DFT results

Mg5SeS4 [I4/mmm], interstitial H, in the growth that favours it most | r2SCAN with HSE06 band edges | formation energy in the +1 charge state with the Fermi level at the valence band maximum 0.19 eV | formation energy in the -1 charge state with the Fermi level at the valence band maximum 5.66 eV
LiNbO3-type ZnTiO₃, Li substituting for Zn | the study of a defect (r2SCAN, against HSE06's band edges) | ΔEf of the defect at midgap under optimal growth conditions for its formation 0.06 eV
InAlSb2 [I-42d], (001) surface, ending in half a plane of Sb over InAl | r2SCAN+rVV10 | tensile surface stress τ averaged over in-plane directions 0.7 N/m
Sr2Te2S5 [P-1] | r2SCAN+rVV10 | band gap pressure coefficient -39.8 meV/GPa | calculated band gap volume deformation potential 1.21 eV | calculated direct-gap volume deformation potential aV 0.87 eV | bulk modulus (K) 30.3 GPa
BaCa₂Al₉ [R3̄m, No. 166] | r²SCAN | principal EFG component Vzz at the Ba site 2.39 ×10²¹ V/m² | EFG asymmetry parameter η at the Ba site 0.00 | absolute value of the nuclear quadrupole coupling constant of barium 13.7 MHz | position of the highest-frequency peak in the barium NQR spectrum 6.83 MHz | principal EFG component Vzz at the Ca site 0.38 ×10²¹ V/m² | EFG asymmetry parameter η at the Ca site 0.00
RbCuFe(PO₄)₂ [P2₁/c, No. 14] | r2SCAN+U | effective mass of electrons along the crystallographic b axis 17 m_0
RaBaGaTaO₆ [F4̄3m, No. 216] | r²SCAN | V/N 13.4 Å³/atom
CoSn(SO4)2 [P-1] | r2SCAN+U (remark: has imaginary modes) | largest imaginary phonon frequency -74 cm⁻¹ | maximum phonon frequency 1247 cm⁻¹ | highest Γ-point LO phonon wavenumber 1247 cm⁻¹
KLiBa₂Ag₂Po₂Te₄ [Pmmn, No. 59] | r2SCAN+rVV10 | elastic shear modulus 21 GPa | Young's modulus 51 GPa
AgZnGaS3 [Cm], (010) surface, 5.7 Å film | HSE | calculated VBM–CBM gap 2.93 eV
Nb3Zn [Pm-3m] | r²SCAN | formation enthalpy 0.01 eV per atom
triclinic NbS₃ (0 0 1) surface | r2SCAN+rVV10 | surface formation energy 0.17 J/m²
RbGaBr₄ [Pnma, No. 62] | r2SCAN+rVV10 | principal EFG component Vzz at the Rb site -2.53 ×10²¹ V/m² | EFG asymmetry parameter η at the Rb site 0.55 | absolute value of the nuclear quadrupole coupling constant of rubidium 8.15 MHz | position of the highest-frequency peak in the rubidium NQR spectrum 4.28 MHz | principal EFG component Vzz at the Ga site -0.78 ×10²¹ V/m² | EFG asymmetry parameter η at the Ga site 0.78
Ni₁₄AlGe [P4/mmm, No. 123] | r²SCAN | Al magnetic moment -0.04 μ_B
Pd₄Cu₃As₂ [P3̄m1, No. 164] | r²SCAN | imaginary part of the dielectric constant due to interband transitions at 0.5 eV 63 | imaginary part of the dielectric constant due to interband transitions at 0.75 eV 43 | imaginary part of the dielectric constant due to interband transitions at 1 eV 31 | imaginary part of the dielectric constant due to interband transitions at 1.25 eV 17 | imaginary part of the dielectric constant due to interband transitions at 1.5 eV 16 | imaginary part of the dielectric constant due to interband transitions at 2 eV 14
hexagonal Zr₃Al₃C₅(0001)/tetragonal BaNb₄O₆(001) stack | r2SCAN+rVV10 | interfacial work of separation 2.16 J/m² | d_min (film–substrate) 1.86 Å | work function of the film minus that of the substrate -0.376 eV